Calculated properties

orthorhombic perovskite LaCrO₃, temperature: 600
functional: r²SCAN+U
remark: without scattering by spins
r2SCAN+U Boltzmann-transport lattice thermal conductivity κ_l along the highest-κ direction at 600 K: 3.45 W m-1 K-1
directionally averaged isotopically pure lattice thermal conductivity κ_lat at 600 K from the Boltzmann transport equation with r²SCAN+U: 3.20 W m-1 K-1
lattice thermal conductivity along the a axis at 600 K from the Boltzmann transport equation with r2SCAN+U: 3.37 W m-1 K-1
b-axis κ_L at 600 K from the phonon BTE with r2SCAN+U: 2.74 W m-1 K-1
c-axis lattice thermal conductivity at 600 K from the Boltzmann transport equation with r2SCAN+U: 3.45 W m-1 K-1